First-principles data

HfPtSn (F-43m)
functional: PET-OMATPES (a learned potential that was trained on r2SCAN), at its own relaxed structure and not DFT's
cell volume: 255.2 Å³
number of formula units Z: 4

CaLa$_{5}$Y$_{4}$ (P4/mmm, no. 123)
functional: r²SCAN
cell volume (10 atoms): 370.9 Å³